Simulation summary

Compound & Symmetry & System & Method & Result & experimental value \\
\hline
SnSe$_2$/W$_{0.25}$Mo$_{0.75}$Se$_2$ heterobilayer & - & - & HSE06 with r2SCAN's spin-orbit shift & computed energy gap of W0.25Mo0.75Se2 1.78 eV; computed energy gap of SnSe$_2$ 1.45 eV & - \\
Y$_3$MgCu$_2$ & P4/mmm & - & DFT-r2SCAN & cell volume per atom 23 Å³/atom & - \\
Bi$_3$O$_2$S$_3$ & I4/mmm & - & r2SCAN+rVV10 & net magnetization 0.0 μB per atom & - \\
Mg$_5$Al & P$\bar{6}$2m & - & DFT-r2SCAN & partial DOS of Al 3p states at E$_F$ per eV and Al atom 0.31 & - \\
Mg$_2$ZnSb$_2$ & P3m1 & - & SCAN+rVV10 & cell volume per atom 24 Å³/atom & - \\
Sc$_2$Ti$_2$Ge$_2$N(100) slab & I4/mmm & 8.0 Å film & DFT-r2SCAN & DOS within ~0.2 eV of E$_F$ 0.891 states/eV per atom & - \\
BaMg$_2$Cl$_6$ & P$\bar{3}$1m & - & r2SCAN+rVV10 & barium 5p occupation number per atom 6.0; band center ε_5p − E$_{VBM}$ of occupied Ba states -10.38 eV; chlorine 3p occupation number per atom 5.8; band center ε_3p − E$_{VBM}$ of occupied Cl states -1.12 eV & - \\
Tl$_2$Zn(SeO$_4$)$_2$·6H$_2$O & P2$_1$/c & - & r2SCAN shifted to the HSE06 gap & refractive index in the long-wavelength limit 1.69; electronic contribution to the dielectric constant 2.86; n(589 nm) 1.72; optical anisotropy Δn in the long-wavelength limit 0.008; birefringence at a wavelength of 589 nm 0.008; Abbe value 39 & refractive index 1.6539 (at 589 nm, middle principal value), size of the birefringence 0.0201 (monoclinic Tutton's salt, single crystal, at 589 nm) \\